We ran r2SCAN+rVV10 with HSE06 band edges on a face-centered cubic Pd(111)/thortveitite-type Lu$_2$Si$_2$O$_7$(010) stack, lattice match 3 (remark: this method failed a lab check: a barrier's change between two metals on one substrate) and found that its Schottky barrier Φ$_n$ is 3.71 eV and its Schottky barrier Φ$_p$ is 3.02 eV. When a face-centered cubic Pt(100)/cubic InAs(100) stack is calculated with r2SCAN+rVV10 with HSE06 band edges (remark: this method failed a lab check: a barrier's change between two metals on one substrate), the Schottky barrier Φ$_n$ is -0.0157 eV and the Schottky barrier Φ$_p$ is 0.306 eV. We ran r2SCAN+rVV10 with HSE06 band edges on a tetragonal NbAs(101)/4H SiC(10$\bar{1}$0) stack (remark: this method failed a lab check: a barrier's change between two metals on one substrate) and found that its Schottky barrier Φ$_n$ is 1.36 eV and its Schottky barrier Φ$_p$ is 1.78 eV. We ran r2SCAN with HSE06 band edges on the Si(111)/Mo$_3$Si interface, with As segregation (remark: this method failed its lab check) and found that its Schottky barrier Φ$_n$ is 0.89 eV and its Schottky barrier Φ$_p$ is 0.23 eV. We ran r2SCAN+rVV10 with HSE06 band edges on a delafossite PtCoO$_2$(01$\bar{1}$2)/spinel ZnRh$_2$O$_4$(110) stack (remark: this method failed a lab check: a barrier's change between two metals on one substrate) and found that its Schottky barrier Φ$_n$ is 1.68 eV and its Schottky barrier Φ$_p$ is 1.26 eV. We ran r2SCAN+rVV10 with HSE06 band edges on Im-3m Nb(110) on C2/c Ta2O5(100), fit 2 (remark: this method failed a lab check: a barrier's change between two metals on one substrate) and found that its Schottky barrier Φ$_n$ is 0.290 eV and its Schottky barrier Φ$_p$ is 4.40 eV. We ran r2SCAN+rVV10 with HSE06 band edges on a cubic Fe(110)/4H SiC(10$\bar{1}$0) stack (remark: this method failed a lab check: a barrier's change between two metals on one substrate) and found that its Schottky barrier Φ$_n$ is 1.63 eV and its Schottky barrier Φ$_p$ is 1.51 eV. When monolayer Sb$_2$Te$_3$ supported on Mo(110) is calculated with r2SCAN+rVV10 with HSE06 band edges (remark: the sheet didn't stay whole; this method failed a lab check: a barrier's change between two contacts, against spectra), the Schottky barrier Φ$_n$ is -0.343 eV and the Schottky barrier Φ$_p$ is 1.077 eV. We ran r2SCAN with HSE06 band edges on the Si(100)/TaSi$_2$ interface, with Ga segregation (remark: this method failed its lab check) and found that its Schottky barrier Φ$_n$ is 0.69 eV and its Schottky barrier Φ$_p$ is 0.43 eV. We ran r2SCAN with hybrid band edges on the amorphous Mg$_{0.9}$Al$_{0.1}$O$_{1.05}$/monolayer MoS$_2$ insulator-semiconductor interface (remark: a learned potential made the glass; this method failed its lab check) and found that its electron barrier height is 2.899 eV and its hole barrier height is 0.736 eV. We ran r2SCAN+rVV10 with HSE06 band edges on an orthorhombic Y$_4$C$_5$(010)/cubic ZnS(110) stack (remark: this method failed a lab check: a barrier's change between two metals on one substrate) and found that its Schottky barrier Φ$_n$ is 1.29 eV and its Schottky barrier Φ$_p$ is 2.12 eV. When the GaP(110)/Au$_3$Zn interface is calculated with r2SCAN with HSE06 band edges (remark: this method failed its lab check), the Schottky barrier Φ$_n$ is 1.56 eV and the Schottky barrier Φ$_p$ is 0.68 eV.